Simulation summary

Within DFT (r2SCAN), Ta5Nb6Pt (space group Immm) is found to have a volume of the conventional unit cell of 424.8 Å³, a number of atoms in the cell of 24 and a volume per atom of 17.70 Å³.
CaMn2P2 (space group P-3m1) was studied in hybrid DFT (HSE06) (remark: doubtful), where its unit cell volume (5 atoms) equals 105.4 Å³ and its volume per atom equals 21.07 Å³.
Within DFT (r2SCAN), Ca2NiPd2 (space group Cmce) is found to have a unit-cell volume of 401.4 Å³ and a number of formula units Z of 4.
TeSeO4 (space group C2) was studied in MACE-MPA-0+D3(BJ) (machine-learned potential), where its unit cell volume equals 766.7 Å³, its number of formula units Z equals 8 and its volume per atom equals 15.97 Å³.
RbNaHg2Br6 (space group R-3) was studied in PET-OMat-S (machine-learned potential), where its cell volume V (hexagonal axes) equals 1171 Å³ and its number of atoms in the cell equals 30.
Within DFT-PBEsol, In2Ga3AlP4Sb2 (space group Cm) is found to have a volume of the conventional unit cell of 589.5 Å³ and a number of atoms in the cell of 24.
RaPtBr5Cl (space group Cm) was studied in mBEEF, where its cell volume V (Z = 2) equals 536.5 Å³.
Within DFT (r2SCAN), LaCuGe (space group P-6m2) is found to have a volume of the conventional unit cell (Z = 1) of 66.12 Å³.